{"compound": "tetragonal Y₅InGe₂", "space_group": "I4/mcm", "method": "r²SCAN", "electron count per formula unit in the interstitial region": 0.18}
{"compound": "tetragonal Sc₅Zn₂Te", "space_group": "I4/mcm", "method": "r²SCAN", "electron count per formula unit in the interstitial region": 0.31}